Simulation summary

According to r2SCAN, Ti8FeRh3 [P4/mmm] has an average volume per atom of 15.0 Å³/atom. At the PBE0 level, monoclinic KScS₂O₈ [No. 5] shows a calculated energy band gap of 7.59 eV. At the LDA level, a freestanding sheet of 2H-molybdenum ditelluride (1L nanosheet) shows a cleaving energy of 0.24 J m⁻². At the r2SCAN level, rhombohedral V₂ScSbO₆ [No. 146] shows a maximum site-projected spin moment of 2.510 μ_B. At the r2SCAN level, GdB2 [P6/mmm] shows a largest atom-resolved magnetic moment of 7.10 μ_B, a saturation magnetic polarisation Js of 2.31 T, a modulus of the electron spin polarization P(EF) of 37 % and a ferromagnetic stabilization energy relative to the lowest competing magnetic order of 15 meV per magnetic atom. At the HSE06 level, monoclinic TiLi₂S₃ [No. 12] shows an average volume per atom of 16.2 Å³/atom. At the r²SCAN+rVV10 level, BiCdSe2I [C2/m] shows a min ω_opt(Γ) of 31 cm-1, an ω_max(Γ) with LO–TO splitting of 198 cm-1 and a mean polar phonon frequency of 50 cm-1. At the PET-MAD-S 1.6 (machine-learned potential) level, fluorite-type lanthanum dihydride [No. 225] (remark: without LO-TO splitting) shows a highest phonon wavenumber at q = 0 (without LO–TO splitting) of 933 cm-1. At the r2SCAN level, monoclinic HfK₂As₆O₁₂ [No. 14] shows an average volume per atom of 19.4 Å³/atom. At the PBEsol level, Cs4Au3F13 [C2] shows a crystal density of 5.45 g/cc. According to HSE06@PBE, monoclinic ZrGeSi₂O₈ [No. 12] (under an applied pressure of 6 GPa) has a calculated direct gap Eg,dir of 5.216 eV. At the r2SCAN level, cubic RuBa₂H₆ [No. 225] shows a H₂ release energy of 2.00 eV per molecule and a first-step weight loss due to H₂ release of 1.58 %. According to VASP (PBEsol), a MgTe-based mixed crystal with 15% ZnTe and dopant densities of 10^16.12 silver and 10^16 chlorine atoms per cm³, grown with anion share 1 at 720 °C has a log₁₀ of the solubility C_sol in cm⁻³ of 20.02 and a supersaturation (μ − μ_sat) of -0.158 eV. According to PBEsol with the coupling to phonons, orthorhombic La₃Sb₂Te [No. 71] has a Sommerfeld coefficient of 6.09 mJ/(mol K²). According to r²SCAN+rVV10, monoclinic AlZnMn₄Y₃ [No. 12] has a crystal density of 5.43 g/cc, a cohesive energy per atom of 3.81 eV per atom and a total density of states (TDOS) at EF of 0.78 per eV per atom. At the r²SCAN+rVV10 level, a (1 1 2)-oriented surface of tetragonal Ni₂LaSi₂ [No. 139] (non-spin-polarized) shows a WF of 3.66 eV.